First-principles data

B2 Ba1 H6 (space group R3m) was studied in r2SCAN+rVV10 shifted to the HSE06 gap, where its direct absorption edge (α = 1 μm⁻¹) equals 5.10 eV, its theoretical energy difference ΔE (absorption onset minus band gap) equals 0.29 eV, its direct absorption edge (α = 10 μm⁻¹) equals 5.74 eV, its 589 nm absorption coefficient due to k-conserving transitions equals 0.00 per μm and its limiting efficiency of a 0.5-micrometre-thick solar cell based on the direct absorption spectrum equals 0.0 %. Within r2SCAN+rVV10 shifted to the HSE06 gap, Ag1 Al2 Cl8 Cs1 (space group P$\bar{3}$) is found to have a direct absorption edge (α = 1 μm⁻¹) of 6.24 eV, a theoretical energy difference ΔE (absorption onset minus band gap) of 0.86 eV, a direct absorption edge (α = 10 μm⁻¹) of 7.14 eV, a 589 nm absorption coefficient due to k-conserving transitions of 0.00 per μm and a limiting efficiency of a 0.5-micrometre-thick solar cell based on the direct absorption spectrum of 0.0 %. Within r2SCAN+rVV10 shifted to the HSE06 gap, C$_6$H$_4$N$_6$O$_8$Pb$_3$ (space group C2/c) is found to have a direct absorption edge (α = 1 μm⁻¹) of 4.84 eV, a theoretical energy difference ΔE (absorption onset minus band gap) of 0.16 eV, a direct absorption edge (α = 10 μm⁻¹) of 5.17 eV, a 589 nm absorption coefficient due to k-conserving transitions of 0.00 per μm and a limiting efficiency of a 0.5-micrometre-thick solar cell based on the direct absorption spectrum of 0.0 %. Within r2SCAN+rVV10 shifted to the HSE06 gap, C6H6CuN5 (space group Pmmn) is found to have a direct absorption edge (α = 1 μm⁻¹) of 5.04 eV, a theoretical energy difference ΔE (absorption onset minus band gap) of 0.22 eV, a direct absorption edge (α = 10 μm⁻¹) of 5.15 eV, a 589 nm absorption coefficient due to k-conserving transitions of 0.00 per μm and a limiting efficiency of a 0.5-micrometre-thick solar cell based on the direct absorption spectrum of 0.0 %.